Computed values

CsSrNbSe4 (P21/m, No. 11) by r2SCAN+rVV10 -> mean Bader atomic volume of cesium 39.5 Å^3, mean Bader atomic volume of strontium 20.1 Å^3, mean Bader atomic volume of niobium 15.4 Å^3, mean Bader atomic volume of selenium 40.5 Å^3
SrLaNi4Si2 (P-6m2) by r²SCAN -> mean Bader atomic volume of strontium 19.9 Å^3, mean Bader atomic volume of lanthanum 22.6 Å^3, mean Bader atomic volume of nickel 16.0 Å^3, mean Bader atomic volume of silicon 18.4 Å^3